Simulation summary

| Crystal | Symmetry | System | Method | Remark | Cleaving energy [J/m^2] |
|---|---|---|---|---|---|
| In4SSe3 | Pm, monoclinic | two-dimensional (2D) nanosheet, 2-layer-thick film | HSE06+D3 | - | 0.19 |
| Hf2Se3TaTe3 | Cm, monoclinic | two-dimensional (2D) nanosheet, number of layers: 1 | rVV10 | - | 0.40 |
| Hf5Se6Te4 | Cm, monoclinic | two-dimensional (2D) nanosheet, number of layers: 1 | rVV10 | - | 0.37 |
| Br2FY | Immm, orthorhombic | two-dimensional (2D) nanosheet, 2-layer-thick film | rVV10 | - | 0.24 |
| BaBi2F12 | P-1 | sheet, 2 layers | r2SCAN+D3(BJ) | - | 0.28 |
| AlSCl | P3m1 | sheet, 1 layer | PET-MAD-S 1.6+D3(BJ) (machine-learned potential) | - | 0.29 |
| hexagonal BN | - | two-dimensional (2D) nanosheet, 5-layer-thick film | rev-vdW-DF2 | - | 0.38 |
| I6Na2Tc | R-3, rhombohedral | two-dimensional (2D) nanosheet, 2-layer-thick film | rVV10 | - | 0.32 |
| VOF3 | Cmc21 | sheet, 1 layer | rVV10 | - | 0.29 |
| Br2HfS2 | C2/m, monoclinic | two-dimensional (2D) nanosheet, 2-layer-thick film | HSE06+D3 | - | 0.17 |
| I2Mg2Se | P-3m1, trigonal | two-dimensional (2D) nanosheet, 3-layer-thick film | SCAN+rVV10 | - | 0.19 |
| BiBr4Te2 | P-1, triclinic | two-dimensional (2D) nanosheet, number of layers: 1 | HSE06+D3 | - | 0.21 |
| Pd3S8V2 | P-3m1, trigonal | two-dimensional (2D) nanosheet, 2-layer-thick film | PET-MAD-S 1.6+D3(BJ) (machine-learned potential) | - | 0.63 |
| Hf2S3Se3Zr | P31m, trigonal | two-dimensional (2D) nanosheet, 2-layer-thick film | MACE-MPA-0+D3(BJ) (machine-learned potential) | - | 0.44 |
| La2GeI2 | R-3m | sheet, 1 layer | PBEsol+D3(BJ) | - | 0.50 |
| AsClSe | C2/m, monoclinic | two-dimensional (2D) nanosheet, number of layers: 1 | rVV10 | - | 0.33 |
| MgSnSi2O6 | R3 | sheet, 3 layers | HSE06+D3 | - | 0.36 |
| gray As | R-3m | sheet, 3 layers | PET-OMat-S+D3(BJ) (machine-learned potential) | - | 0.83 |
| Hf2VS3Se3 | Cm | sheet, 1 layer | rVV10 | - | 0.42 |
| CdI4Pb | C2/m, monoclinic | two-dimensional (2D) nanosheet, number of layers: 1 | PET-OMat-S+D3(BJ) (machine-learned potential) | - | 0.19 |
| Mo2Se3Te | C2/m | sheet, 2 layers | PET-OMat-S+D3(BJ) (machine-learned potential) | - | 0.60 |
| BiScTe3 | R3m, rhombohedral | two-dimensional (2D) nanosheet, 2-layer-thick film | r2SCAN+D3(BJ) | doubtful | 0.40 |
| HfPt3S8 | C2/m | sheet, 2 layers | HSE06+D3 | - | 0.26 |
| Co2NiTe6 | P-31m, trigonal | two-dimensional (2D) nanosheet, number of layers: 1 | rVV10 | - | 0.72 |
| SSeZr | Pmn21, orthorhombic | two-dimensional (2D) nanosheet, 3-layer-thick film | PET-OMat-S+D3(BJ) (machine-learned potential) | - | 0.42 |
| TaMoS4 | Pmma | sheet, 3 layers | rVV10 | - | 0.50 |
| BrRhTe | P21/m, monoclinic | two-dimensional (2D) nanosheet, number of layers: 1 | r2SCAN+D3(BJ) | - | 0.34 |
| Pt4S3Se3Te2 | Cm, monoclinic | two-dimensional (2D) nanosheet, number of layers: 1 | r2SCAN+D3(BJ) | - | 0.49 |
| HfS4Sn | Pmc21, orthorhombic | two-dimensional (2D) nanosheet, number of layers: 1 | HSE06+D3 | - | 0.22 |
| C2CuF6O6S2 | P-1, triclinic | two-dimensional (2D) nanosheet, number of layers: 1 | rVV10 | - | 0.17 |